crystal & space group & functional & result \\
\hline
GeSi2N4 & P21/m & PET-MAD-S 1.6+D3(BJ) (machine-learned potential) & cell volume (14 atoms) 152.8 Å³ \\
MoSc3O6 & R-3 & DFT-HSE06 & cell volume (hexagonal axes, 60 atoms) 715.8 Å³; volume per atom 11.93 Å³ \\
TlRb2SbBr6 & Fm-3m & r²SCAN+rVV10 & unit cell volume 1582 Å³; number of formula units Z 4 \\
Nb2Mn2Ba4O11 & I4/mmm & r²SCAN+U & conventional cell volume 557.5 Å³; number of atoms in the cell 38 \\
CmS2 & P21/m & DFT-r2SCAN & cell volume V (6 atoms) 124.7 Å³; volume per atom 20.78 Å³ \\
ZnK4As2 & R-3m & DFT-PBE & volume of the conventional unit cell (hexagonal axes) 787.5 Å³; number of atoms in the cell 21 \\
zinc monoxide & F-43m & DFT-PBEsol & unit cell volume (Z = 4) 94.73 Å³; volume per atom 11.84 Å³ \\
BiAlCo2Ta2 & I-42d & SevenNet-0 (machine-learned potential) & unit cell volume 416.1 Å³; number of atoms in the cell 24 \\